First-principles data

crystal & space group & case & method & E$_{ads}$(H$_{2}$O) on a metal or metalloid ion [eV] & E$_{ads}$(NH$_{3}$) on a metal or metalloid ion [eV] & adsorption energy difference (H$_{2}$O minus NH$_{3}$) at a metal or metalloid cation site [eV] \\
\hline
MnO$_{10}$Ti$_{4}$(211) surface & I4$_{1}$/a & on: cation & r²SCAN+U & -1.03 & -1.51 & 0.48 \\